Computed values

Q: What does r2SCAN give for rhombohedral Ni3InSnSe2 [R-3m, rhombohedral]?
A: The interband imaginary permittivity ε″ at 3 eV is 14 and the interband imaginary permittivity ε″ at 5 eV is 11.

Q: What does r2SCAN give for Ba2Au6ZnGa [R-3m]?
A: The interband imaginary permittivity ε″ at 0.5 eV is 50, the interband imaginary permittivity ε″ at 0.75 eV is 45, the interband imaginary permittivity ε″ at 1 eV is 34, the interband imaginary permittivity ε″ at 1.25 eV is 27, the interband imaginary permittivity ε″ at 1.5 eV is 19 and the interband imaginary permittivity ε″ at 2 eV is 13.

Task: estimate the r2SCAN result for orthorhombic Rh2GeSb [Pmn21, orthorhombic].
Answer: interband imaginary permittivity ε″ at 3 eV 16 and interband imaginary permittivity ε″ at 5 eV 12

Q: What does r2SCAN give for cubic Sc4O3N [Pm-3m, cubic]?
A: The interband imaginary permittivity ε″ at 0.5 eV is 37, the interband imaginary permittivity ε″ at 0.75 eV is 7.0, the interband imaginary permittivity ε″ at 1 eV is 3.4, the interband imaginary permittivity ε″ at 1.25 eV is 1.8, the interband imaginary permittivity ε″ at 1.5 eV is 1.5 and the interband imaginary permittivity ε″ at 2 eV is 0.86.

Q: What does r2SCAN give for NbRuPdPt [Pmmm]?
A: The interband imaginary permittivity ε″ at 0.5 eV is 33, the interband imaginary permittivity ε″ at 0.75 eV is 39, the interband imaginary permittivity ε″ at 1 eV is 44, the interband imaginary permittivity ε″ at 1.25 eV is 47, the interband imaginary permittivity ε″ at 1.5 eV is 56 and the interband imaginary permittivity ε″ at 2 eV is 44.

Q: What does r2SCAN give for orthorhombic SrPt5Ge3 [Cmcm, orthorhombic]?
A: The interband imaginary permittivity ε″ at 3 eV is 12 and the interband imaginary permittivity ε″ at 5 eV is 6.9.

Task: estimate the r²SCAN+rVV10 result for rhombohedral La8PSe4S3 [R-3m, rhombohedral].
Answer: interband imaginary permittivity ε″ at 3 eV 3.3 and interband imaginary permittivity ε″ at 5 eV 6.2

Q: What does r2SCAN give for hexagonal ordered Ba0.5Sr0.5Pt [P-6m2, hexagonal]?
A: The interband imaginary permittivity ε″ at 0.5 eV is 73, the interband imaginary permittivity ε″ at 0.75 eV is 26, the interband imaginary permittivity ε″ at 1 eV is 9.9, the interband imaginary permittivity ε″ at 1.25 eV is 7.3, the interband imaginary permittivity ε″ at 1.5 eV is 7.3 and the interband imaginary permittivity ε″ at 2 eV is 5.8.

Task: estimate the r2SCAN result for orthorhombic PrSi [Pnma, orthorhombic].
Answer: interband imaginary permittivity ε″ at 0.5 eV 26, interband imaginary permittivity ε″ at 0.75 eV 20, interband imaginary permittivity ε″ at 1 eV 16, interband imaginary permittivity ε″ at 1.25 eV 15, interband imaginary permittivity ε″ at 1.5 eV 19 and interband imaginary permittivity ε″ at 2 eV 15

Task: estimate the r²SCAN+rVV10 result for orthorhombic Sr3ZnGa [Cmcm, orthorhombic].
Answer: interband imaginary permittivity ε″ at 3 eV 4.2 and interband imaginary permittivity ε″ at 5 eV 4.0

Task: estimate the r2SCAN result for rhombohedral MgHfZn17 [R3m, rhombohedral].
Answer: interband imaginary permittivity ε″ at 0.5 eV 98, interband imaginary permittivity ε″ at 0.75 eV 93, interband imaginary permittivity ε″ at 1 eV 67, interband imaginary permittivity ε″ at 1.25 eV 49, interband imaginary permittivity ε″ at 1.5 eV 39 and interband imaginary permittivity ε″ at 2 eV 37

Q: What does r2SCAN give for tetragonal Sr2Ir3CuGe4 [P-4m2, tetragonal]?
A: The interband imaginary permittivity ε″ at 3 eV is 7.1 and the interband imaginary permittivity ε″ at 5 eV is 5.4.

Task: estimate the r2SCAN result for tetragonal MgNi5Ga2 [I4/mmm, tetragonal].
Answer: interband imaginary permittivity ε″ at 3 eV 7.0 and interband imaginary permittivity ε″ at 5 eV 11

Q: What does r2SCAN give for cubic PtBe [Pm-3m, cubic]?
A: The interband imaginary permittivity ε″ at 3 eV is 11 and the interband imaginary permittivity ε″ at 5 eV is 8.2.

Q: What does r2SCAN give for orthorhombic Ti2TaW [Imma, orthorhombic]?
A: The interband imaginary permittivity ε″ at 3 eV is 17 and the interband imaginary permittivity ε″ at 5 eV is 15.

Q: What does r2SCAN give for CaLaAu3 [Cmcm]?
A: The interband imaginary permittivity ε″ at 0.5 eV is 81, the interband imaginary permittivity ε″ at 0.75 eV is 50, the interband imaginary permittivity ε″ at 1 eV is 35, the interband imaginary permittivity ε″ at 1.25 eV is 26, the interband imaginary permittivity ε″ at 1.5 eV is 13 and the interband imaginary permittivity ε″ at 2 eV is 9.3.

Q: What does r2SCAN give for tetragonal Ti4NbSiSb2 [I4/mcm, tetragonal]?
A: The interband imaginary permittivity ε″ at 0.5 eV is 68, the interband imaginary permittivity ε″ at 0.75 eV is 56, the interband imaginary permittivity ε″ at 1 eV is 37, the interband imaginary permittivity ε″ at 1.25 eV is 28, the interband imaginary permittivity ε″ at 1.5 eV is 23 and the interband imaginary permittivity ε″ at 2 eV is 15.

Task: estimate the r2SCAN result for TiP-type HfP.
Answer: interband imaginary permittivity ε″ at 3 eV 8.8 and interband imaginary permittivity ε″ at 5 eV 11

Q: What does r2SCAN give for tetragonal Sr2ScPd4Sn3 [P-4m2, tetragonal]?
A: The interband imaginary permittivity ε″ at 0.5 eV is 65, the interband imaginary permittivity ε″ at 0.75 eV is 52, the interband imaginary permittivity ε″ at 1 eV is 33, the interband imaginary permittivity ε″ at 1.25 eV is 22, the interband imaginary permittivity ε″ at 1.5 eV is 20 and the interband imaginary permittivity ε″ at 2 eV is 10.

Task: estimate the r2SCAN result for rhombohedral CaAg4Sb2 [R-3m, rhombohedral].
Answer: interband imaginary permittivity ε″ at 3 eV 15 and interband imaginary permittivity ε″ at 5 eV 6.5

Task: estimate the r²SCAN+rVV10 result for tetragonal Ba2Pt4BiSb3 [P-4m2, tetragonal].
Answer: interband imaginary permittivity ε″ at 0.5 eV 60, interband imaginary permittivity ε″ at 0.75 eV 33, interband imaginary permittivity ε″ at 1 eV 21, interband imaginary permittivity ε″ at 1.25 eV 25, interband imaginary permittivity ε″ at 1.5 eV 18 and interband imaginary permittivity ε″ at 2 eV 13

Q: What does r2SCAN give for orthorhombic ZrAgAu2 [Pmmn, orthorhombic]?
A: The interband imaginary permittivity ε″ at 0.5 eV is 56, the interband imaginary permittivity ε″ at 0.75 eV is 33, the interband imaginary permittivity ε″ at 1 eV is 27, the interband imaginary permittivity ε″ at 1.25 eV is 23, the interband imaginary permittivity ε″ at 1.5 eV is 19 and the interband imaginary permittivity ε″ at 2 eV is 19.

Task: estimate the r2SCAN result for hexagonal TiAgAl6 [P-6m2, hexagonal].
Answer: interband imaginary permittivity ε″ at 0.5 eV 88, interband imaginary permittivity ε″ at 0.75 eV 53, interband imaginary permittivity ε″ at 1 eV 37, interband imaginary permittivity ε″ at 1.25 eV 59, interband imaginary permittivity ε″ at 1.5 eV 48 and interband imaginary permittivity ε″ at 2 eV 35

Q: What does r2SCAN give for tetragonal Ti2TaGe [P4/mmm, tetragonal]?
A: The interband imaginary permittivity ε″ at 0.5 eV is 43, the interband imaginary permittivity ε″ at 0.75 eV is 48, the interband imaginary permittivity ε″ at 1 eV is 36, the interband imaginary permittivity ε″ at 1.25 eV is 27, the interband imaginary permittivity ε″ at 1.5 eV is 24 and the interband imaginary permittivity ε″ at 2 eV is 22.

Task: estimate the r2SCAN result for hexagonal Sc4Al3 [P6/mmm, hexagonal].
Answer: interband imaginary permittivity ε″ at 0.5 eV 29, interband imaginary permittivity ε″ at 0.75 eV 31, interband imaginary permittivity ε″ at 1 eV 38, interband imaginary permittivity ε″ at 1.25 eV 25, interband imaginary permittivity ε″ at 1.5 eV 22 and interband imaginary permittivity ε″ at 2 eV 21

Task: estimate the r2SCAN result for MgPt9Sn2 [P4/mmm].
Answer: interband imaginary permittivity ε″ at 3 eV 16 and interband imaginary permittivity ε″ at 5 eV 7.2

Q: What does r2SCAN give for monoclinic La2C2F [C2/c, monoclinic]?
A: The interband imaginary permittivity ε″ at 3 eV is 4.6 and the interband imaginary permittivity ε″ at 5 eV is 5.0.

Q: What does r2SCAN give for orthorhombic LaCoC2 [Amm2, orthorhombic]?
A: The interband imaginary permittivity ε″ at 3 eV is 11 and the interband imaginary permittivity ε″ at 5 eV is 6.9.

Task: estimate the r2SCAN result for CaPt2Zn2 [I4/mmm].
Answer: interband imaginary permittivity ε″ at 0.5 eV 55, interband imaginary permittivity ε″ at 0.75 eV 36, interband imaginary permittivity ε″ at 1 eV 35, interband imaginary permittivity ε″ at 1.25 eV 33, interband imaginary permittivity ε″ at 1.5 eV 28 and interband imaginary permittivity ε″ at 2 eV 16

Q: What does r2SCAN give for monoclinic Y3Mg4Cu2 [C2/m, monoclinic]?
A: The interband imaginary permittivity ε″ at 0.5 eV is 90, the interband imaginary permittivity ε″ at 0.75 eV is 49, the interband imaginary permittivity ε″ at 1 eV is 39, the interband imaginary permittivity ε″ at 1.25 eV is 27, the interband imaginary permittivity ε″ at 1.5 eV is 21 and the interband imaginary permittivity ε″ at 2 eV is 15.

Q: What does r2SCAN give for cubic NdCu2In [Fm-3m, cubic]?
A: The interband imaginary permittivity ε″ at 0.5 eV is 31, the interband imaginary permittivity ε″ at 0.75 eV is 33, the interband imaginary permittivity ε″ at 1 eV is 25, the interband imaginary permittivity ε″ at 1.25 eV is 20, the interband imaginary permittivity ε″ at 1.5 eV is 17 and the interband imaginary permittivity ε″ at 2 eV is 21.

Task: estimate the r2SCAN result for Ta2Ge [I4/mcm].
Answer: interband imaginary permittivity ε″ at 0.5 eV 54, interband imaginary permittivity ε″ at 0.75 eV 42, interband imaginary permittivity ε″ at 1 eV 29, interband imaginary permittivity ε″ at 1.25 eV 23, interband imaginary permittivity ε″ at 1.5 eV 21 and interband imaginary permittivity ε″ at 2 eV 22